Simulation summary

YRh2 [Fd-3m] | DFT-PBEsol | cell volume V (24 atoms): 413.1 Å³
Ir<sub>3</sub>Nb [Pm-3m, cubic] | DFT-PBEsol | cell volume V (Z = 1): 58.51 Å³ | volume per atom: 14.63 Å³
L12 TiPt3 [Pm-3m] | DFT (LDA) | cell volume V: 58.44 Å³ | number of formula units Z: 1
Ti<sub>2</sub>PbSrO<sub>6</sub> [P4/mmm, tetragonal] | DFT (LDA) | cell volume V (Z = 1): 116.3 Å³ | volume per atom: 11.63 Å³